DFT results

When AgGaSe2 (I-42d) is measured, the thermal conductivity is 1.1 W/(m K) (single crystal, in the basal plane) and the thermal conductivity is 1 W/(m K) (single crystal, along c). Within r²SCAN+rVV10, chalcopyrite silver selenogallate in I-42d, no. 122 is found to have a lattice thermal conductivity along the a axis at room temperature from the Boltzmann transport equation with r2SCAN of 0.71 W/(m K), a κph(300 K) parallel to b from the Peierls–Boltzmann equation at the r²SCAN level of 0.71 W/(m K), a phonon thermal conductivity along the c axis at room temperature from r2SCAN Boltzmann transport calculations of 0.62 W/(m K), a Λ at κ_cum/κL = 0.5 (r2SCAN phonon BTE, 300 K) of 4.2 nm, a κL (avg., isotopically pure, 300 K, r2SCAN-BTE) of 0.69 W/(m K) and a Γ_4ph/Γ_total of heat-carrying phonons at room temperature (r2SCAN, BTE) of 34.4 %. ZnBe3Se4 in R3m was studied in r²SCAN, where its lattice thermal conductivity along the a axis at room temperature from the Boltzmann transport equation with r2SCAN equals 31.85 W/(m K), its κph(300 K) parallel to b from the Peierls–Boltzmann equation at the r²SCAN level equals 31.85 W/(m K), its phonon thermal conductivity along the c axis at room temperature from r2SCAN Boltzmann transport calculations equals 18.28 W/(m K), its Λ at κ_cum/κL = 0.5 (r2SCAN phonon BTE, 300 K) equals 100.0 nm, its κL (avg., isotopically pure, 300 K, r2SCAN-BTE) equals 32.24 W/(m K) and its Γ_4ph/Γ_total of heat-carrying phonons at room temperature (r2SCAN, BTE) equals 8.5 %. Ba4Bi2O in I4mm was studied in r²SCAN, where its lattice thermal conductivity along the a axis at room temperature from the Boltzmann transport equation with r2SCAN equals 1.47 W/(m K), its κph(300 K) parallel to b from the Peierls–Boltzmann equation at the r²SCAN level equals 1.47 W/(m K), its phonon thermal conductivity along the c axis at room temperature from r2SCAN Boltzmann transport calculations equals 0.71 W/(m K), its Λ at κ_cum/κL = 0.5 (r2SCAN phonon BTE, 300 K) equals 13.9 nm, its κL (avg., isotopically pure, 300 K, r2SCAN-BTE) equals 1.22 W/(m K) and its Γ_4ph/Γ_total of heat-carrying phonons at room temperature (r2SCAN, BTE) equals 13.4 %.